Simulation summary

K2BaCd2H8 (R-3m) was studied in DFT-r2SCAN, where its volume equals 16.5 Å³ per atom.

Within HSE06+D3(BJ), Pt1 S6 Sn1 Zr1 (P3m1, #156) is found to have a mean electron mass of 0.56 electron masses.

Within a search for hops corrected in HSE06 (with a learned potential, which alone relaxed some or all structures), Cl15 Co1 Zr6 (Im-3m, #229) (ion: Cl, by: vacancy, directions: 1) (remark: here with no correction for the supercell's size) is found to have a migration barrier for Cl by vacancies along the easiest path, by HSE06 of 0.99 eV.

Within DFT-HSE06, Mg1 Ni1 Zn11 (P-1, #2) is found to have a density of states within about 0.4 eV of the Fermi level of 0.266 states/eV per atom.

Within DFT-PBEsol, Hf1 Ti3 (P4/mmm, #123) is found to have a density of states within about 0.2 eV of the Fermi level of 1.627 states/eV per atom, a mean Fermi velocity of 3.418 10⁵ m/s, a Drude plasma energy (mean over directions) of 5.766 eV, a resistivity times mean free path, ρλ (mean over directions) of 5.733 10⁻¹⁶ Ω m², a Drude plasma energy (in the basal plane) of 5.783 eV and a Drude plasma energy (along c) of 5.762 eV.

Within r²SCAN+rVV10 with HSE06 band edges, the MgGeN₂(010)/GaP(110) interface is found to have a valence offset (film less substrate) of -1.59 eV and a conduction offset (film less substrate) of 0.36 eV.

Within DFT-r2SCAN, As1 Cl1 I2 Mg1 Zn2 (Pm, #6) is found to have a mean electron mass of 0.24 electron masses.

Within DFT-r2SCAN, Al3 Ce1 Pd2 (P6/mmm, #191) is found to have a density of 6.63 g/cm³.